* ordered Sn₁.₅Si₀.₅C₃ in R3m, No. 160: HSE06 unit cell volume (hexagonal axes, 30 atoms) 388.2 Å³
* Tl5AsS4 in C2/m: r2SCAN+rVV10 unit cell volume 533.0 Å³, number of formula units Z 2, volume per atom 26.65 Å³
* LuGa2AlS6 in R3: PBEsol unit cell volume (hexagonal axes) 574.2 Å³, number of formula units Z 3
* HfMn₂O₉Sr₃ in P4/mmm, No. 123: CHGNet 0.3.0 (machine-learned potential) (remark: not the ground state) volume of the unit cell (15 atoms) 190.6 Å³, volume per atom 12.70 Å³
* MnO₂Zn in C2/m, No. 12: PET-OMat-S (machine-learned potential) volume of the unit cell 86.72 Å³, number of atoms in the cell 8
* Cd3In2O6 in R3m: SevenNet-0 (machine-learned potential) cell volume V (hexagonal axes, Z = 3) 514.7 Å³, volume per atom 15.60 Å³
* AsPdRu in P4/nmm, No. 129: PBEsol conventional cell volume (Z = 2) 91.89 Å³, volume per atom 15.32 Å³
* lithium metavanadate in R3c, No. 161: r2SCAN cell volume V (hexagonal axes, Z = 6) 283.2 Å³, volume per atom 9.440 Å³
* DyMn₂Si₂ in I4/mmm, No. 139: HSE06 (remark: doubtful) volume of the unit cell (10 atoms) 178.3 Å³
* paramontroseite vanadium(IV) oxide: optPBE-vdW volume of the unit cell (Z = 4) 129.4 Å³
* ScTe in P63/mmc: HSE06 volume of the conventional unit cell 199.8 Å³, number of formula units Z 4
* P₃PrZn₃ in P6₃/mmc, No. 194: r2SCAN volume of the unit cell (14 atoms) 283.1 Å³